Simulation summary

Within PBEsol, Ba2Pd3Bi3 (Immm) is found to have a unit-cell volume of 888.9 Å³ and a number of atoms in the cell of 32.